Computed values

cesium magnesium cadmium arsenide CsMg3CdAs3 (Pmm2); DFT (PBEsol); conventional cell volume: 211.9 Å³; number of atoms in the cell: 8
gold silver arsenide Au2Ag6As (Immm); DFT (PBEsol); unit cell volume (18 atoms): 304.1 Å³; volume per atom: 16.89 Å³
Pb7SSe3Te3 (Cm); DFT (PBEsol); unit-cell volume (28 atoms): 845.2 Å³
spinel CdCr2S4 (Fd-3m); optB86b-vdW; conventional cell volume (Z = 8): 1074 Å³
In2S2Te (I41md); WC; volume of the conventional unit cell (Z = 4): 625.9 Å³
intermetallic CoNi4 (C2/m); MACE-MPA-0 (machine-learned potential); volume of the unit cell (Z = 2): 109.5 Å³
La2Pd6GeB (R-3m); DFT (r2SCAN); volume of the conventional unit cell (hexagonal axes, 30 atoms): 552.9 Å³
Li4OBrCl (Cmcm); PBEsol+D3; unit cell volume (Z = 4): 381.3 Å³; volume per atom: 13.62 Å³
intermetallic CrMn2Pt (Fm-3m); DFT (PBEsol) (remark: doubtful); unit cell volume: 210.1 Å³; number of formula units Z: 4
sodium niobium oxide NaNbO3 (R3m); DFT (PBE); conventional cell volume (hexagonal axes, Z = 3): 191.0 Å³
intermetallic PtNi2Al3 (P4/mmm); DFT (LDA); unit-cell volume (6 atoms): 73.98 Å³; volume per atom: 12.33 Å³
InGaB2N4 (P3m1); DFT (LDA); conventional cell volume (8 atoms): 73.32 Å³
scandium telluride ScTe (P-6m2); DFT (r2SCAN); conventional cell volume (Z = 1): 50.96 Å³
La4BiSb2As (P2/m); r2SCAN+rVV10; unit cell volume (Z = 1): 270.6 Å³; volume per atom: 33.83 Å³
LuMoO4Cl (P-1); CHGNet 0.3.0 (machine-learned potential); unit cell volume (14 atoms): 241.6 Å³; volume per atom: 17.26 Å³
α-Cu3V2O8 (P-1); r2SCAN+U; unit-cell volume: 155.1 Å³; number of atoms in the cell: 13; volume per atom: 11.93 Å³
Ti2CuAl2 (I4mm); DFT (PBEsol); conventional cell volume (10 atoms): 147.3 Å³
lanthanum ytterbium antimonide La3Yb3Sb4 (P4/nmm); DFT (r2SCAN); unit cell volume (Z = 2): 648.0 Å³; volume per atom: 32.40 Å³
scheelite ZrGeO4; DFT (PBEsol); cell volume V: 249.6 Å³; number of formula units Z: 4; volume per atom: 10.40 Å³
Sr15AcBiCr15O64 (P1); DFT (r2SCAN); unit cell volume (96 atoms): 1348 Å³; volume per atom: 14.04 Å³
lanthanum silver silicide LaAg2Si2 (I4/mmm); DFT (r2SCAN); unit cell volume: 197.5 Å³; number of formula units Z: 2; volume per atom: 19.75 Å³
TiNbTa4C6 (C2/m); DFT (r2SCAN); conventional cell volume (24 atoms): 263.6 Å³
intermetallic Pd2NiAl3 (P4/mmm); r2SCAN+rVV10; cell volume (6 atoms): 79.81 Å³
Ba2IrO6 (Fm-3m); DFT (PBEsol); unit cell volume: 527.2 Å³; number of atoms in the cell: 36